When the Ca-Ir-In-Sn compound Ca2Ir4InSn3 in P-4m2 is calculated with r²SCAN, the unit-cell volume is 213.8 Å³ and the number of formula units Z is 1. When YScB4 in P6/mmm is calculated with OFR2, the unit-cell volume is 66.02 Å³ and the number of formula units Z is 1. When Sr7Pb2Ta2N6 (strontium lead tantalum nitride) in C2 is calculated with r²SCAN, the unit-cell volume (Z = 2) is 806.8 Å³. We ran GGA-PBE on lithium orthoborate in R3m and found that its unit-cell volume (hexagonal axes) is 190.1 Å³, its number of formula units Z is 3 and its volume per atom is 9.050 Å³. When Sr2NiAuP2 (strontium nickel gold phosphide) in P-6m2 is calculated with HSE, the unit-cell volume (Z = 1) is 129.8 Å³ and the volume per atom is 21.63 Å³. When CuFeAu2O6 (copper iron gold oxide) in C2/c is calculated with r2SCAN+U, the unit-cell volume (40 atoms) is 462.8 Å³. We ran BEEF-vdW on the Nb-Ni compound NbNi in P4/mmm and found that its unit-cell volume is 28.84 Å³ and its number of atoms in the cell is 2. When TiMo2TaTe8 (titanium molybdenum tantalum telluride) in Pmm2 is calculated with rVV10, the unit-cell volume is 327.3 Å³ and the number of formula units Z is 1. We ran PET-OMat-S (machine-learned potential) on RuMoN2 (ruthenium molybdenum nitride) in P-3m1 and found that its unit-cell volume is 39.68 Å³, its number of formula units Z is 1 and its volume per atom is 9.920 Å³. We ran PET-OMat-S (machine-learned potential) on Y3Ga2Ge2 (yttrium gallium germanide) in C2/m and found that its unit-cell volume (14 atoms) is 313.3 Å³ and its volume per atom is 22.38 Å³. When Mg4ZnSe5 in R-3m is calculated with GGA-PBEsol, the unit-cell volume (hexagonal axes) is 595.7 Å³ and the number of atoms in the cell is 30. We ran r2SCAN+rVV10 on Na2NbI6 (sodium niobium iodide) in R-3 and found that its unit-cell volume (hexagonal axes, Z = 3) is 985.8 Å³. When ZrSi5C6 in P31m is calculated with WC, the unit-cell volume is 134.2 Å³ and the number of atoms in the cell is 12. We ran GGA-PBEsol on α-cristobalite silica in P41212 and found that its unit-cell volume (12 atoms) is 177.6 Å³. We ran SCAN on BeTe in F-43m and found that its unit-cell volume (8 atoms) is 179.5 Å³. When AgMn2GaTe4 in I-42m is calculated with HSE, the unit-cell volume is 506.0 Å³ and the number of atoms in the cell is 16. We ran r²SCAN on Zr2ZnSi in Amm2 and found that its unit-cell volume is 147.2 Å³ and its number of formula units Z is 2. We ran GGA-PBEsol on Ti4Ta3MoC6 (titanium tantalum molybdenum carbide) in P1 and found that its unit-cell volume is 163.4 Å³ and its number of atoms in the cell is 14. We ran SevenNet-0 (machine-learned potential) on Pb2NaCuS2F2 in P-4m2 and found that its unit-cell volume is 148.6 Å³, its number of formula units Z is 1 and its volume per atom is 18.58 Å³. When C14 ScFe2 in P63/mmc is calculated with r²SCAN, the unit-cell volume (12 atoms) is 175.3 Å³. When Ag2Zn2AlGaSe6 in P1 is calculated with LDA, the unit-cell volume is 276.7 Å³ and the number of formula units Z is 1. We ran HISS on the Ti-Au compound TiAu4 in I4/m and found that its unit-cell volume is 167.9 Å³ and its number of atoms in the cell is 10. When Mn2FeTi3(PO4)6 in R3 is calculated with HSE, the unit-cell volume (hexagonal axes) is 1336 Å³, the number of atoms in the cell is 108 and the volume per atom is 12.37 Å³. We ran PET-OMAD-S (machine-learned potential) on HfZr3N4 (hafnium zirconium nitride) in Pm-3m and found that its unit-cell volume is 93.34 Å³ and its number of formula units Z is 1.